compound  symmetry  system  functional  result  experiment
Sn<sub>2</sub>Mg<sub>2</sub>Li<sub>2</sub>Cs  R-3m  -  DFT (r2SCAN)  ρ<sub>calc</sub> 3.40 g/cm³; decomposition energy ΔE<sub>d</sub> (compound minus competing phases) 80 meV per atom; cohesive energy per atom 2.25 eV/atom; N(E<sub>F</sub>) 0.37 per eV per atom  -
Mg<sub>3</sub>Ag<sub>6</sub>F<sub>10</sub>  Cmmm  -  DFT (r2SCAN)  ρ<sub>calc</sub> 5.87 g/cm³; decomposition energy ΔE<sub>d</sub> (compound minus competing phases) 83 meV per atom; cohesive energy per atom 3.89 eV/atom; N(E<sub>F</sub>) 0.06 per eV per atom  -
Nb<sub>2</sub>Ra<sub>3</sub>O<sub>8</sub>  R-3m  -  r²SCAN+rVV10  ρ<sub>calc</sub> 6.98 g/cm³; decomposition energy ΔE<sub>d</sub> (compound minus competing phases) 19 meV per atom; cohesive energy per atom 6.32 eV/atom  -
BiAgTe<sub>2</sub>  P3m1  -  r²SCAN+rVV10  ρ<sub>calc</sub> 7.50 g/cm³; decomposition energy ΔE<sub>d</sub> (compound minus competing phases) 27 meV per atom; cohesive energy per atom 2.85 eV/atom  BiAgTe2 (phase not stated): density = 8.14 g/cm³ (X-ray density)
K2PtAs2  Cmcm  -  DFT (r2SCAN)  ρ<sub>calc</sub> 4.99 g/cm³; cohesive energy per atom 3.25 eV/atom  -
4H-PbI<sub>2</sub>  P6<sub>3</sub>mc  -  r²SCAN+rVV10  ρ<sub>calc</sub> 6.01 g/cm³; decomposition energy ΔE<sub>d</sub> (compound minus competing phases) -732 meV per atom; cohesive energy per atom 2.74 eV/atom  PbI2 (P-3m1): density = 6.16 g/cm³ (specific gravity), cohesive energy = 1.97 eV per atom
GaInZnSe<sub>4</sub>  I-4  -  DFT (PBEsol)  ρ<sub>calc</sub> 5.394 g/cm³; mean distance to the closest neighbouring atom 2.458 Å; unit cell dimension a 5.537 Å; lattice constant c 11.36 Å; average nearest-neighbor distance around In (CN = 4) 2.602 Å; average nearest-neighbor distance around Ga (CN = 4) 2.428 Å  -
Na2Au  P63/mcm  no spin  DFT (r2SCAN)  ρ<sub>calc</sub> 6.27 g/cm³; cohesive energy per atom 2.06 eV/atom; N(E<sub>F</sub>) 0.302 per eV per atom  -
BiLiS<sub>2</sub>  R-3m  -  r²SCAN+rVV10  ρ<sub>calc</sub> 5.49 g/cm³; decomposition energy ΔE<sub>d</sub> (compound minus competing phases) -9 meV per atom; cohesive energy per atom 3.45 eV/atom  -
MnK<sub>2</sub>Se<sub>2</sub>  Ibam  -  r²SCAN+rVV10  ρ<sub>calc</sub> 3.30 g/cm³; decomposition energy ΔE<sub>d</sub> (compound minus competing phases) -37 meV per atom; cohesive energy per atom 3.43 eV/atom  -
ZrOF2  Imma  -  DFT (PBE)  ρ<sub>calc</sub> 4.47 g/cm³; decomposition energy ΔE<sub>d</sub> (compound minus competing phases) 24 meV per atom; cohesive energy per atom 6.48 eV/atom  -
ordered Rb<sub>0.75</sub>Na<sub>0.25</sub>Br  Pm-3m  -  DFT (PBEsol)  ρ<sub>calc</sub> 3.322 g/cm³; mean distance to the closest neighbouring atom 3.345 Å; unit cell dimension a 6.690 Å; average nearest-neighbor distance around Na (CN = 6) 3.345 Å; average nearest-neighbor distance around Rb (CN = 6) 3.345 Å  -
Mn7O8  I4/mmm  -  r²SCAN+U  ρ<sub>calc</sub> 5.08 g/cm³; N(E<sub>F</sub>) 0.109 per eV per atom  -
BeCo<sub>6</sub>P<sub>4</sub>  P-6m2  -  DFT (r2SCAN)  ρ<sub>calc</sub> 6.62 g/cm³; decomposition energy ΔE<sub>d</sub> (compound minus competing phases) -8 meV per atom; cohesive energy per atom 4.62 eV/atom; N(E<sub>F</sub>) 0.38 per eV per atom  -
Li2AgB2  R-3m  -  r²SCAN+rVV10  ρ<sub>calc</sub> 4.11 g/cm³; decomposition energy ΔE<sub>d</sub> (compound minus competing phases) 55 meV per atom; cohesive energy per atom 3.95 eV/atom; N(E<sub>F</sub>) 0.18 per eV per atom  -
Li2AlGe  F-43m  -  DFT (r2SCAN)  ρ<sub>calc</sub> 2.94 g/cm³; cohesive energy per atom 2.78 eV/atom; N(E<sub>F</sub>) 0.58 per eV per atom  -